Simulation summary

At the r²SCAN level, B1 Ca1 Fe2 Si2 (P4/mmm, No. 123) shows a mean-field estimate of the ordering temperature of 1430 K and a Curie–Weiss θ of 1300 K.

At the r2SCAN+U level, F6 Fe4 O1 (P$\bar{1}$, No. 2) shows a mean-field estimate of the ordering temperature of 83 K, a Curie–Weiss θ of -152 K, a magnon bandwidth of 13 meV, a maximum magnon velocity v$_{max}$ of 3.9 km s⁻¹ and a minimum spin-wave velocity of 0.39 km s⁻¹.

At the r²SCAN level, Ba2Ru3O8 (C2/m) shows a mean-field estimate of the ordering temperature of 413 K, a magnon bandwidth of 136 meV and a minimum spin-wave velocity of 3.5 km s⁻¹.

According to r2SCAN+U+rVV10, Br6 Mn1 Zn2 (Ibam, No. 72) has a mean-field estimate of the ordering temperature of 6.6 K, a Curie–Weiss θ of -6.6 K, a magnon bandwidth of 0.68 meV and a maximum magnon velocity v$_{max}$ of 0.65 km s⁻¹.

According to r2SCAN+U+rVV10, α-FeC$_{2}$O$_{4}$·2H$_{2}$O has a mean-field estimate of the ordering temperature of 23 K, a Curie–Weiss θ of -23 K, a magnon bandwidth of 2.9 meV and a maximum magnon velocity v$_{max}$ of 2.4 km s⁻¹.

According to r2SCAN+U+rVV10, beta-TiCl3 (P63/mcm) has a mean-field estimate of the ordering temperature of 818 K, a Curie–Weiss θ of -919 K, a magnon bandwidth of 396 meV and a maximum magnon velocity v$_{max}$ of 180 km s⁻¹.

According to r²SCAN, RhPt3 (Pmmm) has a mean-field estimate of the ordering temperature of 525 K, a Curie–Weiss θ of 466 K and a magnon bandwidth of 845 meV.

At the r²SCAN level, Co1 Ir1 Ru1 Ta1 (Pmmm, No. 47) shows a mean-field estimate of the ordering temperature of 367 K and a magnon bandwidth of 323 meV.

At the r2SCAN+U level, Cu1 O8 P2 Pb2 (C2/m, No. 12) shows a mean-field estimate of the ordering temperature of 45 K, a Curie–Weiss θ of -46 K, a magnon bandwidth of 23 meV and a maximum magnon velocity v$_{max}$ of 18 km s⁻¹.

At the r²SCAN level, Y8SnBi5 (I-4) shows a mean-field estimate of the ordering temperature of 665 K, a Curie–Weiss θ of 665 K and a magnon bandwidth of 869 meV.

At the r2SCAN+rVV10 level, Ga1 Se3 V1 (P2$_{1}$/m, No. 11) shows a mean-field estimate of the ordering temperature of 999 K, a Curie–Weiss θ of 976 K, a magnon bandwidth of 402 meV and a maximum magnon velocity v$_{max}$ of 11 km s⁻¹.

According to r2SCAN+U, Cu9 H2 O20 P4 (P$\bar{1}$, No. 2) has a mean-field estimate of the ordering temperature of 74 K, a Curie–Weiss θ of -55 K and a magnon bandwidth of 43 meV.

At the r2SCAN+U+rVV10 level, Ca1 Cl5 Fe1 K1 (C2/c, No. 15) shows a mean-field estimate of the ordering temperature of 1.3 K, a Curie–Weiss θ of -1.4 K and a magnon bandwidth of 0.20 meV.

At the r2SCAN+U level, KFe(SO$_{4}$)$_{2}$·H$_{2}$O (P2$_{1}$/m, No. 11) shows a mean-field estimate of the ordering temperature of 30 K and a Curie–Weiss θ of -39 K.

According to r2SCAN+U, Cl6 Cu1 Fe1 Rb2 (Fm$\bar{3}$m, No. 225) has a mean-field estimate of the ordering temperature of 112 K, a Curie–Weiss θ of -336 K, a magnon bandwidth of 23 meV and a maximum magnon velocity v$_{max}$ of 17 km s⁻¹.

At the r²SCAN level, F8 Pd2 Y1 (C2/m, No. 12) shows a mean-field estimate of the ordering temperature of 187 K.